PET-MAD-S 1.6+D3(BJ) (machine-learned potential) gives C2H4Bi4 (Cc) a cell volume (40 atoms) of 830.5 Å³.
DFT-PBE predicts that ScB3O6 (C2) has a cell volume (20 atoms) of 238.3 Å³.
DFT-PBE gives ordered In0.5Ga0.5As0.5Sb0.5 (R3m) a cell volume (hexagonal axes) of 358.0 Å³, a number of atoms in the cell of 12 and a volume per atom of 29.83 Å³.
N12 gives RbAu3Si (R3m) a cell volume (hexagonal axes) of 345.2 Å³ and a number of formula units Z of 3.
DFT (LDA) predicts that GeSSe (P3m1) has a cell volume (Z = 1) of 60.03 Å³.
DFT-r2SCAN predicts that Hg3CdTe4 (P-43m) has a cell volume of 283.5 Å³ and a number of formula units Z of 1.
DFT-r2SCAN gives Cs8HfMo6O24 (cesium hafnium molybdenum oxide) (C2/m) a cell volume of 1600 Å³ and a number of formula units Z of 2.
DFT-r2SCAN predicts that LiCa2Al (Fm-3m) has a cell volume of 441.6 Å³, a number of atoms in the cell of 16 and a volume per atom of 27.60 Å³.
DFT-r2SCAN predicts that MgPb2Se3 (magnesium lead selenide) (P-3m1) has a cell volume (Z = 2) of 317.4 Å³ and a volume per atom of 26.45 Å³.
MACE-MPA-0 (machine-learned potential) predicts that the Ta-V-Rh compound Ta3V3Rh2 (R32) has a cell volume (hexagonal axes, Z = 3) of 370.2 Å³ and a volume per atom of 15.43 Å³.
DFT-r2SCAN gives K4HClBr2 (P2/m) a cell volume of 255.8 Å³ and a number of atoms in the cell of 8.
PET-OMat-S (machine-learned potential) gives LiBaAlSb2 (lithium barium aluminum antimonide) (I-4m2) a cell volume of 285.1 Å³ and a number of formula units Z of 2.